DFT results

With r²SCAN+D3(BJ), we obtain for a nanosheet of trigonal antimony triiodide (2-layer) a calculated smallest direct gap of 2.408 eV. Measurements on bulk SbI3 (R-3) find a band gap of 2.2 eV.

Calculations on Zr5Ba5Ge2S19 (#4) with r²SCAN+rVV10 yield a static dielectric constant of 40.9.

With DFT (PBEsol), we obtain for ordered Sc0.5In0.5N (#123) (external pressure of 12 GPa) a lowest optical phonon at the zone centre (negative if imaginary) of 158.3 cm⁻¹, a mean lattice thermal conductivity at 300 K of 28.27 W/(m K), a lattice thermal conductivity across the c axis at 300 K of 29.62 W/(m K), a lattice thermal conductivity along the c axis at 300 K of 25.55 W/(m K) and a mean lattice thermal conductivity at 300 K with a single isotope of each element of 28.31 W/(m K).

Calculations on NaV4O10 (P21/m) with r²SCAN+U yield a density of 3.35 g/cm³ and an energy above competing phases of 9 meV/atom.

Calculations on a 4 nm film of Ga17In19N36 doped with strontium with VASP (HSE06 on PBE+U geometries) yield a level above the valence edge of 0.8015 eV, a log10 of the SRH lifetime of -9.50 s and an internal quantum efficiency at 1000 A/cm² of 0.759 %.

With DFT-LDA, we obtain for Ru2CaGe2 (#139) a volume of 17.3 Å³ per atom.

Calculations on CrSr2F6 (#71) with r²SCAN+U yield a density of 4.30 g/cm³ and an energy above competing phases of 116 meV/atom.

Calculations on CeIr (Cmcm) with DFT (r2SCAN) yield a volume of 21.8 Å³ per atom.

With DFT (PBEsol), we obtain for In12PdY4 (#229) a mean linear thermal expansion at 300 K in the full quasi-harmonic approximation by PBEsol of 17.9 10⁻⁶/K, a share of the other modes' expansion at 300 K that stiffening modes cancel, by PBEsol of 0.0 % and a mismatch with 21 × 10⁻⁶/K of the mean linear thermal expansion at 300 K by PBEsol of 4.8 10⁻⁶/K.

Calculations on NbSeBr (R3m) with r²SCAN+D4 yield a density-of-states mass of the electrons of 2.56 mₑ, an electrons' least distance to the next band, among the states near their edge of 0.53 eV, an electron mass in the lightest direction of 0.62 mₑ, an electron mass in the heaviest direction of 0.90 mₑ, an electrons' distance to the next band at their edge of 0.90 eV and a density-of-states mass of the holes of 1.16 mₑ.

With DFT (PBE), we obtain for ZnYB4 (#65) a volume of 10.3 Å³ per atom.

Calculations on WCoO2F4 (#8) with DFT (PBE) yield a calculated band gap of 0.48 eV.

Calculations on ScErOS2 (#129) with DFT (r2SCAN) yield a volume of 18.4 Å³ per atom.

Calculations on Co2Ir (100) (#71) (film thickness 5.1 Å) with DFT (PBE) (remark: doubtful) yield a density of states within about 0.2 eV of the Fermi level of 2.397 states/eV per atom.

Calculations on RuScNi2O6 (#146) with r²SCAN+U yield a calculated band gap of 1.04 eV.

With r²SCAN, of the electrons alone, at long wavelengths, we obtain for KCaIrH6 (F-43m) a refractive index of 1.867 and a birefringence of 0.000.